DFT results

At the r²SCAN level, NiPt3Ge4 in Pm shows a unit cell volume (Z = 1) of 125.4 Å³.
According to GGA-PBEsol, Ru4IrRh3Co6 in Pm has a cell volume (Z = 1) of 173.9 Å³ and a volume per atom of 12.42 Å³.
At the r²SCAN level, ScAlB2N4 in P3m1 shows a cell volume V of 72.66 Å³ and a number of formula units Z of 1.
According to DFT-LDA, Co2ScSi2 in I4/mmm has a cell volume V of 129.6 Å³ and a number of formula units Z of 2.